Simulation summary

formula & symmetry & case & functional & remark & result \\
\hline
Ca3Ge2As4 & P21/c & P on As's site, site 4e at 0.03 0.69 0.22, in the growth that favours it most & r2SCAN with HSE06 band edges & - & formation energy for EF in the middle of the band gap 0.03 eV \\
tetragonal AgGaS2 & - & silver-on-gallium antisite & HSE & further charges may be stable & (-/0) CTL above the VBM 0.64 eV; (-/0) CTL below the CBM 1.61 eV; (2-/-) CTL above the VBM 1.20 eV; (2-/-) CTL below the CBM 1.05 eV \\
Zr2MnIr3 intermetallic & #166 & - & r²SCAN & - & density of states at the Fermi energy 0.82 per eV per atom \\
scandium zirconium nitride (ScZr3N) & #221 & - & GGA-PBEsol & without LO-TO splitting & ω_max(Γ) 497 cm^-1 \\
Sc2Zr3Sb3 & P63/mcm & - & r²SCAN & - & per-atom electron population of the occupied Sc(3d) states 2.1; Sc 3d-band center vs. EF (occupied states) -1.99 eV; per-atom electron population of the occupied Zr(4d) states 3.2; Zr 4d-band center vs. EF (occupied states) -1.99 eV; per-atom electron population of the occupied Sb(5s) states 1.5; Sb 5s-band center vs. EF (occupied states) -10.50 eV \\
skutterudite EuRu4P12 & - & - & r²SCAN & - & per-atom electron population of the occupied Eu(5d) states 1.9; per-atom electron population of the occupied Eu(4f) states 6.8; Eu 4f-band center vs. EF (occupied states) -0.43 eV; per-atom electron population of the occupied Ru(4d) states 7.4; Ru 4d-band center vs. EF (occupied states) -2.13 eV; per-atom electron population of the occupied P(3p) states 3.3 \\
calcium iridium oxide (Ca2IrO4) & #61 & - & r²SCAN & - & pressure derivative of the band gap -13.7 meV/GPa; calculated change in band gap per unit volumetric strain 1.88 eV; calculated V(∂Eg^dir/∂V) 1.58 eV; volume dependence of the magnetic moment, ∂ln m/∂ln V 1.47; hydrostatic bulk modulus 137 GPa \\
Sc2SnO4 & Pca21 & - & r2SCAN+rVV10 & - & mass density 4.63 g/cm3; energy relative to competing phases 71 meV/atom; cohesive energy per atom 6.47 eV per atom \\